Calculated properties

crystal, space group, case, method, κph ∥ b [W/mK], lattice thermal conductivity along [001] [W/mK]
Ni3Se4O10Cl2, "C2/m, no. 12", 300 K, r2SCAN+U, 1.5, 1.3